Computed values

MgGeSSe in R3m / revPBE / volume of the conventional unit cell (hexagonal axes, 12 atoms) 255.2 Å³
PtSiCSn in P3m1 / PET-OMat-S (machine-learned potential) / unit cell volume 134.0 Å³ / number of atoms in the cell 8
Ta$_2$Ge in I4/mcm / rMS-RPBEl / volume of the conventional unit cell (Z = 4) 199.7 Å³ / volume per atom 16.65 Å³
MgAu$_5$Zn$_2$ in I4/mmm / vdW-DF3-opt2 / unit cell volume 263.9 Å³ / number of atoms in the cell 16
CrTiTaO$_6$ in P4$_2$nm / r2SCAN+U / volume of the conventional unit cell (Z = 2) 193.1 Å³ / volume per atom 10.73 Å³
Cs$_3$HgI$_5$ in Pbca / r2SCAN+rVV10 / volume of the unit cell 3426 Å³ / number of atoms in the cell 72 / volume per atom 47.58 Å³
AgAcPH in P4/nmm / DFT-PBEsol / cell volume V (Z = 2) 144.9 Å³
K$_2$BaSiSe$_4$ in I$\bar{4}$2m / SG4 / unit cell volume 526.5 Å³ / number of atoms in the cell 16
PbSeCl in C2/m / r2SCAN+rVV10 / volume of the conventional unit cell 354.0 Å³ / number of atoms in the cell 12
CuAlS$_2$ in Amm2 / rev-vdW-DF2 / volume of the unit cell 139.7 Å³ / number of formula units Z 2
MgPd$_4$In$_3$ in Im$\bar{3}$m / DFT-PBEsol / unit-cell volume (16 atoms) 267.8 Å³
Ba$_2$MgRhO$_6$ in Fm$\bar{3}$m / DFT (r2SCAN) (remark: not the ground state) / unit-cell volume (40 atoms) 523.6 Å³ / volume per atom 13.09 Å³
U$_2$Ir$_2$Ga in P4/mbm / DFT-PBEsol / unit cell volume (Z = 2) 191.2 Å³ / volume per atom 19.12 Å³
GaGe$_2$SbS$_5$ in P3m1 / DFT (LDA) / unit cell volume 174.7 Å³ / number of formula units Z 1 / volume per atom 19.41 Å³
Ge$_3$Si$_2$C in P3m1 / DFT (r2SCAN) / unit cell volume 108.1 Å³ / number of formula units Z 1
CsCl-type PdAl / DFT (r2SCAN) / cell volume V 28.44 Å³ / number of formula units Z 1